DFT results

r2SCAN, from the Fermi surface predicts that CaYAl$_{4}$ in No. 216 has a ⟨ħω_p⟩ of 4.33 eV. r2SCAN, from the Fermi surface predicts that BaAl$_{4}$ in No. 74 has a ⟨ħω_p⟩ of 4.08 eV.